DFT results

Within r2SCAN, NbO₄Ti (I4̄m2) is found to have a volume of the unit cell of 148.8 Å³ and a number of formula units Z of 2.
Within PET-MAD-S 1.6 (machine-learned potential), GaSb-I is found to have a volume of the unit cell of 231.3 Å³ and a number of formula units Z of 4.